With HSE06+D3, we obtain for C4Cl4S3 (P-1, no. 2) (external pressure of 3 GPa) a cell length a of 7.188 angstrom, a unit-cell edge length b of 7.566 angstrom, a c-axis lattice parameter of 8.408 angstrom, a volumetric mass density of 2.367 g/cm3, a nearest-neighbor distance averaged over all atoms of 1.639 angstrom and a shortest Cl–neighbor distance in the first coordination shell of 1.676 angstrom.